First-principles data

Task: estimate the r²SCAN result for thortveitite-type YPS ((001) in-plane biaxial strain of +2%, no out-of-plane cell relaxation).
Answer: lowest optical phonon at the zone centre (negative if imaginary) 111.0 cm⁻¹, mean electronic relative permittivity 3.050 and long-wavelength refractive index (mean over directions) 1.746
Experiment gives unstrained Y2Si2O7 (phase not stated) a refractive index of 1.744 (at 589 nm, greatest principal value).

Q: What does r²SCAN give for Zn4AuZr (10-10) (P6/mmm) (top layer 2 Zn, then ZrAu)?
A: The surface energy is 1.4 J/m².

Q: What does r²SCAN give for RuNbLaGe2 (I-4m2)?
A: The wavelength (dip in reflectance) is 560 nm and the reflectance (dip in reflectance) is 46 %.

Task: estimate the r²SCAN result for anti-NiAs-type rhodium monoboride.
Answer: mean on site force constant (Rh) 241 N/m and mean on site force constant (B) 149 N/m

Task: estimate the r²SCAN result for AuCuRb2F6 (I4/mmm).
Answer: magnetic moment 0.0 μB per atom

Task: estimate the r²SCAN+rVV10 result for TmPaSe4 (C2/m).
Answer: nearest neighbours (Pa–Se) 2.73 Å and nearest neighbours (Tm–Se) 2.82 Å

Task: estimate the r²SCAN result for GaRu4Y5 (P4/mmm).
Answer: interband ε2 (3 eV) 13 and interband ε2 (5 eV) 8.9

Q: What does r²SCAN give for Rh4Ca3Ge4 (I-43m)?
A: The bulk modulus is 112 GPa.

Task: estimate the r²SCAN with HSE06 band edges result for the point defect As_Ti in titanium pyroarsenate (C2/c) (at the chemical potential limit most favorable to the defect) (remark: further charges may be stable).
Answer: formation energy with Fermi level at valence band top (charge +1) -2.02 eV, formation energy with Fermi level at valence band top (charge 0) 1.34 eV and formation energy with Fermi level at valence band top (charge -1) 4.53 eV

Q: What does r²SCAN+rVV10 give for Mo2STe3 (Pmn21)?
A: The formation energy is -0.5 eV per atom.

Q: What does r²SCAN give for Sn3Pt4Sr2Sb (P-4m2)?
A: The states at the Fermi level is 0.44 per eV per atom.

Q: What does mBEEF give for NiScMg (Cmcm) (remark: doubtful: it includes the strain energy of another functional's geometry)?
A: The formation energy is -0.3 eV per atom.